Computed values

| Crystal | Space group | Functional | Result |
|---|---|---|---|
| Hf3Mo2Pd | Cmmm | r²SCAN | energy above hull (E_hull) 69 meV atom⁻¹; atomization energy per atom 6.02 eV per atom; DOS at the Fermi level 1.01 per eV per atom; bare electronic specific heat coefficient γ 14.28 mJ/(mol K²); crystallographic density D_x 12.8 g/cc; SOC-corrected formation energy -0.280 eV per atom |
| GaSY3 | P21/m | r2SCAN+rVV10 | energy above hull (E_hull) 64 meV atom⁻¹; atomization energy per atom 5.03 eV per atom; DOS at the Fermi level 0.49 per eV per atom; bare electronic specific heat coefficient γ 5.75 mJ/(mol K²); crystallographic density D_x 4.80 g/cc |
| C2GeTi4Zn | P-6m2 | r²SCAN | energy above hull (E_hull) 53 meV atom⁻¹; atomization energy per atom 5.67 eV per atom; DOS at the Fermi level 0.38 per eV per atom; bare electronic specific heat coefficient γ 7.28 mJ/(mol K²); crystallographic density D_x 5.44 g/cc |
| C2Nb3Zn | P63/mmc | r²SCAN | energy above hull (E_hull) 74 meV atom⁻¹; atomization energy per atom 6.52 eV per atom; DOS at the Fermi level 0.37 per eV per atom; bare electronic specific heat coefficient γ 5.22 mJ/(mol K²); crystallographic density D_x 7.56 g/cc |
| PaPuS3 | Pnma | r²SCAN | energy above hull (E_hull) 0.0 meV atom⁻¹; atomization energy per atom 5.76 eV per atom; DOS at the Fermi level 0.43 per eV per atom; bare electronic specific heat coefficient γ 5.05 mJ/(mol K²); crystallographic density D_x 8.44 g/cc; SOC-corrected formation energy -2.041 eV per atom |
| MgP2Pd5Y | P4/mmm | r²SCAN | energy above hull (E_hull) 0.0 meV atom⁻¹; atomization energy per atom 4.58 eV per atom; DOS at the Fermi level 0.19 per eV per atom; bare electronic specific heat coefficient γ 4.14 mJ/(mol K²); crystallographic density D_x 8.27 g/cc |
| Ag4Y2Zn3 | Fmmm | r²SCAN | energy above hull (E_hull) 0.0 meV atom⁻¹; atomization energy per atom 3.02 eV per atom; DOS at the Fermi level 0.50 per eV per atom; bare electronic specific heat coefficient γ 10.53 mJ/(mol K²); crystallographic density D_x 8.01 g/cc |
| VSeS | R-3m | r2SCAN+rVV10 | energy above hull (E_hull) 43 meV atom⁻¹; atomization energy per atom 4.51 eV per atom; DOS at the Fermi level 0.32 per eV per atom; bare electronic specific heat coefficient γ 2.28 mJ/(mol K²); crystallographic density D_x 4.65 g/cc |
| Bi2CsPd2 | C2/m | r2SCAN+rVV10 | energy above hull (E_hull) 18 meV atom⁻¹; atomization energy per atom 3.33 eV per atom; DOS at the Fermi level 0.33 per eV per atom; bare electronic specific heat coefficient γ 3.85 mJ/(mol K²); crystallographic density D_x 8.29 g/cc; SOC-corrected formation energy -0.348 eV per atom |
| Ba2IrO4 | I41/acd | r²SCAN | energy above hull (E_hull) 12 meV atom⁻¹; atomization energy per atom 5.35 eV per atom; DOS at the Fermi level 0.33 per eV per atom; bare electronic specific heat coefficient γ 5.39 mJ/(mol K²); crystallographic density D_x 8.16 g/cc; SOC-corrected formation energy -2.150 eV per atom |
| Au2Cu3Ga2 | C2/m | r²SCAN | energy above hull (E_hull) 49 meV atom⁻¹; atomization energy per atom 3.54 eV per atom; DOS at the Fermi level 0.26 per eV per atom; bare electronic specific heat coefficient γ 4.27 mJ/(mol K²); crystallographic density D_x 12.03 g/cc; SOC-corrected formation energy -0.096 eV per atom |
| EuGe2MnRh | I-4m2 | r²SCAN | energy above hull (E_hull) 27 meV atom⁻¹; atomization energy per atom 4.43 eV per atom; DOS at the Fermi level 0.74 per eV per atom; bare electronic specific heat coefficient γ 8.70 mJ/(mol K²); crystallographic density D_x 8.19 g/cc |
| SmFeB4 | Pbam | r²SCAN | energy above hull (E_hull) 34 meV atom⁻¹; DOS at the Fermi level 0.21 per eV per atom; bare electronic specific heat coefficient γ 3.00 mJ/(mol K²); crystallographic density D_x 6.90 g/cc; total mag. moment w/o 4f contribution 1.56 μB per formula unit |
| Ca13Rh2 | P-1 | r²SCAN | energy above hull (E_hull) 6 meV atom⁻¹; atomization energy per atom 2.70 eV per atom; DOS at the Fermi level 0.87 per eV per atom; bare electronic specific heat coefficient γ 30.7 mJ/(mol K²); crystallographic density D_x 2.11 g/cc |
| Hf2TaZn | P4/mmm | r²SCAN | energy above hull (E_hull) 96 meV atom⁻¹; atomization energy per atom 5.60 eV per atom; DOS at the Fermi level 0.94 per eV per atom; bare electronic specific heat coefficient γ 8.84 mJ/(mol K²); crystallographic density D_x 13.06 g/cc; SOC-corrected formation energy -0.062 eV per atom |
| Nb3Ru2 | P4/mmm | r²SCAN | energy above hull (E_hull) 74 meV atom⁻¹; atomization energy per atom 6.59 eV per atom; DOS at the Fermi level 0.99 per eV per atom; bare electronic specific heat coefficient γ 11.70 mJ/(mol K²); crystallographic density D_x 9.85 g/cc |
| HgIn4SnS8 | R3m | r²SCAN | energy above hull (E_hull) 73 meV atom⁻¹; atomization energy per atom 3.23 eV per atom; DOS at the Fermi level 0.24 per eV per atom; bare electronic specific heat coefficient γ 8.0 mJ/(mol K²); crystallographic density D_x 5.07 g/cc; SOC-corrected formation energy -0.591 eV per atom |
| Zr2Co3 | Cmce | r²SCAN | energy above hull (E_hull) 84 meV atom⁻¹; atomization energy per atom 5.30 eV per atom; DOS at the Fermi level 0.72 per eV per atom; bare electronic specific heat coefficient γ 8.45 mJ/(mol K²); crystallographic density D_x 7.78 g/cc |
| CrMo2 | P-3m1 | r²SCAN | energy above hull (E_hull) 106 meV atom⁻¹; atomization energy per atom 4.81 eV per atom; DOS at the Fermi level 0.32 per eV per atom; bare electronic specific heat coefficient γ 2.28 mJ/(mol K²); crystallographic density D_x 9.13 g/cc |
| AuBa2In7 | P4mm | r²SCAN | energy above hull (E_hull) 0.0 meV atom⁻¹; atomization energy per atom 2.99 eV per atom; DOS at the Fermi level 0.35 per eV per atom; bare electronic specific heat coefficient γ 8.2 mJ/(mol K²); crystallographic density D_x 7.30 g/cc; SOC-corrected formation energy -0.573 eV per atom |
| Au3Co2Hf3 | P-62m | r²SCAN | energy above hull (E_hull) 16 meV atom⁻¹; atomization energy per atom 5.33 eV per atom; DOS at the Fermi level 0.50 per eV per atom; bare electronic specific heat coefficient γ 9.44 mJ/(mol K²); crystallographic density D_x 15.32 g/cc; SOC-corrected formation energy -0.505 eV per atom |
| AlCa2Ni4Si3 | P-4m2 | r²SCAN | energy above hull (E_hull) 36 meV atom⁻¹; atomization energy per atom 4.64 eV per atom; DOS at the Fermi level 0.59 per eV per atom; bare electronic specific heat coefficient γ 13.9 mJ/(mol K²); crystallographic density D_x 4.63 g/cc |
| Pd3GaO6 | Cmmm | r²SCAN | energy above hull (E_hull) 77 meV atom⁻¹; atomization energy per atom 4.05 eV per atom; DOS at the Fermi level 0.32 per eV per atom; bare electronic specific heat coefficient γ 7.6 mJ/(mol K²); crystallographic density D_x 7.28 g/cc |
| Ag2AuBa | R-3m | r²SCAN | energy above hull (E_hull) 108 meV atom⁻¹; atomization energy per atom 3.13 eV per atom; DOS at the Fermi level 0.40 per eV per atom; bare electronic specific heat coefficient γ 3.76 mJ/(mol K²); crystallographic density D_x 8.49 g/cc; SOC-corrected formation energy -0.327 eV per atom |
| BiPt4Sb3Sr2 | P-4m2 | r²SCAN | energy above hull (E_hull) 12 meV atom⁻¹; atomization energy per atom 4.42 eV per atom; DOS at the Fermi level 0.39 per eV per atom; bare electronic specific heat coefficient γ 9.3 mJ/(mol K²); crystallographic density D_x 10.62 g/cc; SOC-corrected formation energy -0.746 eV per atom |
| Fe2Si2Yb | I4/mmm | r²SCAN | energy above hull (E_hull) 0.0 meV atom⁻¹; atomization energy per atom 4.62 eV per atom; DOS at the Fermi level 0.87 per eV per atom; bare electronic specific heat coefficient γ 10.25 mJ/(mol K²); crystallographic density D_x 7.41 g/cc; SOC-corrected formation energy -0.496 eV per atom |
| Al7Zn5 | Pmm2 | r²SCAN | energy above hull (E_hull) 36 meV atom⁻¹; atomization energy per atom 2.67 eV per atom; DOS at the Fermi level 0.33 per eV per atom; bare electronic specific heat coefficient γ 9.4 mJ/(mol K²); crystallographic density D_x 4.63 g/cc |
| AmCl6CuRb2 | C2/m | r2SCAN+rVV10 | energy above hull (E_hull) 52 meV atom⁻¹; atomization energy per atom 3.64 eV per atom; DOS at the Fermi level 0.34 per eV per atom; bare electronic specific heat coefficient γ 8.0 mJ/(mol K²); crystallographic density D_x 4.17 g/cc; SOC-corrected formation energy -2.015 eV per atom |
| Ca3Mn2Cu2Sb4 | P-3m1 | r²SCAN | energy above hull (E_hull) 1 meV atom⁻¹; atomization energy per atom 3.51 eV per atom; DOS at the Fermi level 0.03 per eV per atom; bare electronic specific heat coefficient γ 0.7 mJ/(mol K²); crystallographic density D_x 5.17 g/cc; SOC-corrected formation energy -0.721 eV per atom |
| Bi5Ca2Sr4 | Ibam | r2SCAN+rVV10 | energy above hull (E_hull) 62 meV atom⁻¹; atomization energy per atom 3.28 eV per atom; DOS at the Fermi level 0.34 per eV per atom; bare electronic specific heat coefficient γ 8.8 mJ/(mol K²); crystallographic density D_x 6.43 g/cc; SOC-corrected formation energy -1.019 eV per atom |
| Au2Sn3 | C2/m | r²SCAN | energy above hull (E_hull) 60 meV atom⁻¹; atomization energy per atom 3.38 eV per atom; DOS at the Fermi level 0.37 per eV per atom; bare electronic specific heat coefficient γ 4.40 mJ/(mol K²); crystallographic density D_x 9.91 g/cc; SOC-corrected formation energy -0.065 eV per atom |
| As2CuLa | P4/nmm | r²SCAN | energy above hull (E_hull) 6 meV atom⁻¹; atomization energy per atom 4.38 eV per atom; DOS at the Fermi level 0.23 per eV per atom; bare electronic specific heat coefficient γ 2.16 mJ/(mol K²); crystallographic density D_x 7.00 g/cc |